r2SCAN+rVV10, without spin-orbit coupling, averaged at 300 K, over all directions predicts that Ba2CaMoO6 [No. 87] has an average hole effective mass of 2.99 m₀.
r2SCAN, without spin-orbit coupling, averaged at 300 K, over all directions gives SrBi2O6 [P-31m] an average hole effective mass of 5.31 m₀.
r2SCAN, averaged at 300 K, over all directions predicts that Cs2BeO2 [P21/c] has an average hole effective mass of 8.11 m₀.
r2SCAN, averaged at 300 K, over all directions gives ordered MgGe0.5Si0.5N2 [No. 82] an average hole effective mass of 2.13 m₀.
r2SCAN+rVV10, averaged at 300 K gives ZnTiNb2O8 [No. 15] an average hole effective mass of 2.25 m₀.